Ga2Cs2As2O (C2/m) by HSE06 → theoretical Eg 1.70 eV
SnPd2Ba5 (I4/mcm) by r2SCAN → theoretical Eg 0.00 eV
Yb2S3 (Pnma) by HSE06 → theoretical Eg 1.21 eV [experiment: Yb2S3 (cubic): band gap 2.38 eV]
SnCdCu2Se4 (Amm2) by PBEsol → theoretical Eg 0.00 eV [experiment: SnCdCu2Se4 (tetragonal, I-42m): band gap 0.96 eV]
KFrPo4 (P4/mmm) by HSE06 → theoretical Eg 0.00 eV
NiPtO4 (P-3m1), 4 + 4 superlattice by r2SCAN → theoretical Eg 0.33 eV
CsFeF4 (Pmma) by HSE06 → theoretical Eg 4.88 eV
PtMg2O4 (Imma) by r2SCAN → theoretical Eg 1.54 eV
BiGa2P (I-42d) by HSE06 → theoretical Eg 0.44 eV
SiSe (Cmc21) by HSE06 → theoretical Eg 1.27 eV
Al3IrNb2 (P63/mmc) by HSE06 → theoretical Eg 0.00 eV
Sc3AuO6 (P-1) by SOGGA11 → theoretical Eg 1.93 eV
C4H4N6S2 (C2/c), at 4 GPa by HLE16 → theoretical Eg 3.68 eV
ordered Sn0.5Ge0.5 (P-3m1), (0001) biaxial strain, ε = -0.8% by LDA (VWN) → theoretical Eg 0.00 eV
CaCdTi2O6 (Pm) by r²SCANh → theoretical Eg 3.56 eV
CsBiGeS4 (P21/c) by HSE06 → theoretical Eg 2.97 eV [experiment: CsBiGeS4 (monoclinic): band gap 2.28 eV]